Calculated properties

DFT (r2SCAN) predicts that A15 W (-1.2% isotropic strain within the (110) plane) has a lowest optical phonon frequency at Γ (imaginary shown as negative) of 101.5 cm^-1.

PET-MAD-S 1.6+D3(BJ) (machine-learned potential) gives HgMg<sub>5</sub>S<sub>4</sub>Te<sub>2</sub> (R3, No. 146) a lowest optical phonon frequency at Γ (imaginary shown as negative) of 44.09 cm^-1.

hybrid DFT (HSE06) predicts that WO<sub>3</sub> (P2<sub>1</sub>/c, No. 14) (remark: doubtful) has a lowest optical phonon frequency at Γ (imaginary shown as negative) of 26.64 cm^-1.

DFT (r2SCAN) gives RbMg<sub>4</sub>P<sub>2</sub>As (P4/mmm, No. 123) (+2.4% uniaxial strain parallel to [100]) a lowest optical phonon frequency at Γ (imaginary shown as negative) of 27.83 cm^-1.

HSE03 predicts that Sr<sub>3</sub>InO (Pm-3m, No. 221) (+1% isotropic strain within the (001) plane) has a lowest optical phonon frequency at Γ (imaginary shown as negative) of 79.21 cm^-1.

DFT-PBEsol gives Mg<sub>3</sub>Pt<sub>6</sub>CoNi<sub>2</sub> (C2/m, No. 12) a lowest optical phonon frequency at Γ (imaginary shown as negative) of 68.34 cm^-1.

PET-MAD-S 1.6 (machine-learned potential) gives Pb<sub>4</sub>MgS<sub>5</sub> (R-3m, No. 166) (under 2 GPa pressure) a lowest optical phonon frequency at Γ (imaginary shown as negative) of 35.26 cm^-1.

DFT-PBEsol predicts that Sn<sub>5</sub>Si<sub>7</sub> (Cm, No. 8) (under 3 GPa pressure) has a lowest optical phonon frequency at Γ (imaginary shown as negative) of -36.22 cm^-1.

DFT (r2SCAN) predicts that GaAl3P3Sb (Pmm2) (on the lattice of GaAl3P3As) has a lowest optical phonon frequency at Γ (imaginary shown as negative) of 65.30 cm^-1.

DFT (r2SCAN) gives AlB2-type NbB2 (P6/mmm) (-0.8% biaxial strain in the (10-10) plane) a lowest optical phonon frequency at Γ (imaginary shown as negative) of 426.2 cm^-1.

PET-MAD-S 1.6 (machine-learned potential) gives MgInAlTe<sub>4</sub> (I-4, No. 82) a lowest optical phonon frequency at Γ (imaginary shown as negative) of 55.77 cm^-1.

DFT (LDA) predicts that PoGa<sub>2</sub>Te<sub>4</sub> (I4/m, No. 87) has a lowest optical phonon frequency at Γ (imaginary shown as negative) of 62.98 cm^-1.

DFT-PBEsol predicts that HfZrW<sub>2</sub>V<sub>4</sub>Ge<sub>4</sub> (I4mm, No. 107) has a lowest optical phonon frequency at Γ (imaginary shown as negative) of 74.02 cm^-1.

DFT (r2SCAN) gives InMoO4F (C2/m) (-1.5% uniaxial strain along [001]) a lowest optical phonon frequency at Γ (imaginary shown as negative) of 16.58 cm^-1, a direction-averaged optical dielectric constant of 2.932 and a mean long-wavelength refractive index of 1.712.

PET-OMAD-S (machine-learned potential) predicts that In<sub>4</sub>AlP<sub>4</sub>Sb (Imm2, No. 44) (+0.75% uniaxial strain parallel to [010]) has a lowest optical phonon frequency at Γ (imaginary shown as negative) of 40.78 cm^-1.

DFT (r2SCAN) gives Ag<sub>2</sub>CdGeSe<sub>2</sub>Te<sub>2</sub> (C2, No. 5) ([010] axis strained by +1%, remaining dimensions unchanged) a lowest optical phonon frequency at Γ (imaginary shown as negative) of 28.91 cm^-1.

SevenNet-0 (machine-learned potential) gives NiGaO<sub>3</sub> (P6<sub>3</sub>/mmc, No. 194) (-1% isotropic strain within the (11-20) plane) a lowest optical phonon frequency at Γ (imaginary shown as negative) of 63.72 cm^-1.

MACE-MPA-0 (machine-learned potential) predicts that W<sub>2</sub>SO<sub>5</sub> (P4mm, No. 99) (+0.5% isotropic strain within the (110) plane) (remark: doubtful: it relaxed to a cell whose proportions differ from the given one's by over 8%) has a lowest optical phonon frequency at Γ (imaginary shown as negative) of -57.72 cm^-1.

HSE03+SOC predicts that Na<sub>2</sub>HgBr<sub>2</sub>I<sub>2</sub> (P1, No. 1) has a lowest optical phonon frequency at Γ (imaginary shown as negative) of 26.72 cm^-1.

MACE-MPA-0 (machine-learned potential) predicts that ordered Ge<sub>0.5</sub>Si<sub>3.5</sub>C (R3m, No. 160) (under 2 GPa pressure) has a lowest optical phonon frequency at Γ (imaginary shown as negative) of 66.39 cm^-1.

DFT-PBEsol gives In<sub>2</sub>S<sub>2</sub>Te (I4<sub>1</sub>md, No. 109) a lowest optical phonon frequency at Γ (imaginary shown as negative) of 30.98 cm^-1, a direction-averaged optical dielectric constant of 6.102, a lattice thermal conductivity at room temperature, averaged over x, y and z of 0.994 W/(m·K), a phonon thermal conductivity κ<sub>ph</sub> in the plane normal to c at room temperature of 0.993 W/(m·K), a lattice contribution to the c-axis thermal conductivity at room temperature of 0.996 W/(m·K) and an average κ<sub>L</sub> at room temperature (isotopically pure) of 0.997 W/(m·K).

CHGNet 0.3.0 (machine-learned potential) gives tetragonal YC<sub>2</sub> (I4/mmm, No. 139) (-1% uniaxial strain parallel to [110]) a lowest optical phonon frequency at Γ (imaginary shown as negative) of 144.2 cm^-1.

PET-OMat-S (machine-learned potential) predicts that SrAg<sub>4</sub>Sb<sub>2</sub> (R-3m, No. 166) ([11-20] axis strained by +3%, remaining dimensions unchanged) has a lowest optical phonon frequency at Γ (imaginary shown as negative) of 23.11 cm^-1.

HSE06+D3(BJ) predicts that VF<sub>5</sub> (Cc, No. 9) (under 0.5 GPa pressure) has a lowest optical phonon frequency at Γ (imaginary shown as negative) of -32.99 cm^-1.